First-principles data

At the r²SCAN level, Hf4GaC3 [P3m1] shows a crystallographic density Dx of 11.79 g/cc, an atomisation energy per atom of 7.35 eV atom⁻¹ and a total density of states (TDOS) at EF of 0.16 per eV per atom.
At the r²SCAN level, Th2ScGa6 [P6/mmm] shows a crystallographic density Dx of 8.06 g/cc, a decomposition energy ΔEd (compound minus competing phases) of 49 meV per atom, an atomisation energy per atom of 4.31 eV atom⁻¹ and a total density of states (TDOS) at EF of 0.31 per eV per atom.
At the PBE level, barium tetrafluorostannate (BaSnF4) [P4/nmm] shows a crystallographic density Dx of 4.79 g/cc, a decomposition energy ΔEd (compound minus competing phases) of 3 meV per atom and an atomisation energy per atom of 4.70 eV atom⁻¹. When it is measured, the density is 5.15 g/cm³ (tetragonal, X-ray density).
According to PBEsol, Li2Sb [P-62m] has a crystallographic density Dx of 3.94 g/cc and a total density of states (TDOS) at EF of 0.27 per eV per atom. When Li2Sb (Mg2Ga type, P-62c) is measured, the density is 3.79 g/cm³ (directly measured density).
At the PBE level, Sr2FeRuO6 [I4/m] shows a crystallographic density Dx of 5.78 g/cc, a decomposition energy ΔEd (compound minus competing phases) of -8 meV per atom and an atomisation energy per atom of 5.26 eV atom⁻¹.
According to r2SCAN+D4, Si3BrCl6 [R-3] has a crystallographic density Dx of 2.31 g/cc and a decomposition energy ΔEd (compound minus competing phases) of 229 meV per atom.
According to r2SCAN+U, KMnVO4 [I-4] has a crystallographic density Dx of 2.87 g/cc and a decomposition energy ΔEd (compound minus competing phases) of 41 meV per atom.
According to vdW-DF-cx, silver niobium oxide (AgNbO3) [P4mm] has a crystallographic density Dx of 6.62 g/cc and a decomposition energy ΔEd (compound minus competing phases) of 50 meV per atom. In experiments on AgNbO3 (perovskite type), the density is 6.782 g/cm³ (X-ray cell volume).
According to r2SCAN+rVV10, rhodium vanadate (RhVO4) [Cc] (treated as non-magnetic) has a crystallographic density Dx of 5.91 g/cc and an atomisation energy per atom of 5.58 eV atom⁻¹.
According to r²SCAN, potassium chlorate(VII) (KClO4) [I4_1/a] has a crystallographic density Dx of 2.57 g/cc, a decomposition energy ΔEd (compound minus competing phases) of 45 meV per atom and an atomisation energy per atom of 2.97 eV atom⁻¹. In the lab, KClO4 (rhombic, Pnma) shows a density of 2.52 g/cm³ (283 K).
At the r2SCAN+rVV10 level, Cs4Au6S5 [P31m] shows a crystallographic density Dx of 6.59 g/cc, a decomposition energy ΔEd (compound minus competing phases) of -2 meV per atom and an atomisation energy per atom of 3.50 eV atom⁻¹.
According to r²SCAN, Fe3Ni3Si2 [R3m] has a crystallographic density Dx of 7.50 g/cc, a decomposition energy ΔEd (compound minus competing phases) of 49 meV per atom, an atomisation energy per atom of 4.97 eV atom⁻¹ and a total density of states (TDOS) at EF of 0.43 per eV per atom.